DFT-r2SCAN gives Sr3MgNb2O9 (P-3m1) a D_calc of 5.32 g cm⁻³ and a cohesive energy (E_coh) of 6.24 eV per atom. Measurements on Sr3MgNb2O9 (P-3m1) find a density of 5.378 g/cm³ (hexagonal perovskite, ceramic, X-ray density). DFT-r2SCAN gives intermetallic YbGa (Pm-3m) a D_calc of 8.93 g cm⁻³, a ΔE vs. competing phases of 10 meV/atom, a cohesive energy (E_coh) of 3.04 eV per atom and an electronic density of states at the Fermi level N(E_F) of 0.82 per eV per atom. r2SCAN+U+rVV10 gives Cs2MnPdCl6 (I4/mmm) a D_calc of 3.95 g cm⁻³ and a ΔE vs. competing phases of 40 meV/atom. DFT-PBE predicts that Ba2CrNbO6 (barium chromium niobium oxide) (Fm-3m) has a D_calc of 6.47 g cm⁻³, a ΔE vs. competing phases of 9 meV/atom and a cohesive energy (E_coh) of 6.08 eV per atom. DFT-r2SCAN gives AuCN (P6mm) a D_calc of 7.11 g cm⁻³, a ΔE vs. competing phases of 359 meV/atom and a cohesive energy (E_coh) of 4.92 eV per atom. Measurements on it find a density of 7.2 g/cm³ (hexagonal, 298 K). DFT-r2SCAN predicts that Li4Al3H16B (I-4) has a D_calc of 0.73 g cm⁻³, a ΔE vs. competing phases of 44 meV/atom and a cohesive energy (E_coh) of 2.75 eV per atom. DFT-r2SCAN predicts that PdAuHg (P4mm) has a D_calc of 15.87 g cm⁻³, a ΔE vs. competing phases of 41 meV/atom, a cohesive energy (E_coh) of 2.78 eV per atom and an electronic density of states at the Fermi level N(E_F) of 0.28 per eV per atom. DFT-r2SCAN predicts that VRuBe2 (Fm-3m) has a D_calc of 6.63 g cm⁻³, a cohesive energy (E_coh) of 4.79 eV per atom and an electronic density of states at the Fermi level N(E_F) of 0.41 per eV per atom.